Simulation summary

According to HSE06, Ca₂Eu₂Bi₂O (No. 139) has a calculated smallest direct band-gap energy E_g,dir of 0.63 eV.